Simulation summary

Compound & Space group & Theory & avg. NN distance at the Au site (12 neighbors) [Å] \\
\hline
Au5Al2 & C2/c & r2SCAN & 2.926 \\